rev-vdW-DF2 run on tetragonal AgAuCu2 in #139 finished: unit cell volume = 116.7 Å³, number of atoms in the cell = 8, volume per atom = 14.59 Å³
r2SCAN meta-GGA run on tetragonal Al4Ni3Ru2Ta in #99 finished: unit cell volume (Z = 1) = 130.0 Å³
MACE-MPA-0 (machine-learned potential) run on GaAlSb2 in R3m finished: unit cell volume (hexagonal axes) = 358.4 Å³, number of formula units Z = 3
r2SCAN meta-GGA run on orthorhombic F4RbTi in #63 finished: unit cell volume (Z = 4) = 406.1 Å³
r2SCAN meta-GGA run on Ta3V3Co10 in Imm2 finished: unit cell volume (32 atoms) = 382.8 Å³
rVV10 run on h-gallium(II) telluride finished: unit cell volume (Z = 4) = 251.0 Å³
r2SCAN meta-GGA run on hexagonal tungsten(VI) oxide in #191 finished: unit cell volume = 179.6 Å³, number of atoms in the cell = 12
r2SCAN meta-GGA run on tetragonal Si3Sn in #115 finished: unit cell volume = 93.72 Å³, number of formula units Z = 1, volume per atom = 23.43 Å³
r2SCAN+rVV10 run on monoclinic Li7Na3S5 in #8 finished: unit cell volume = 498.0 Å³, number of formula units Z = 2
r2SCAN meta-GGA run on monoclinic C5Mo2Nb4 in #12 finished: unit cell volume = 261.1 Å³, number of atoms in the cell = 22
r2SCAN+U run on orthorhombic magnesium orthotitanate in #65 finished: unit cell volume (14 atoms) = 150.6 Å³, volume per atom = 10.76 Å³
r2SCAN meta-GGA run on monoclinic Hg2Mg3SSe2Te2 in #6 finished: unit cell volume (20 atoms) = 589.2 Å³, volume per atom = 29.46 Å³